{"compound": "ZrBiLaCaO₆", "space_group": "R3, rhombohedral", "method": "DFT (PBEsol)", "unit cell volume (hexagonal axes, 30 atoms) [Å³]": 444.2}
{"compound": "Ga₁₂CrY₄", "space_group": "Im3̄m, cubic", "method": "r2SCAN meta-GGA", "unit cell volume [Å³]": 638.5, "number of formula units Z": 2}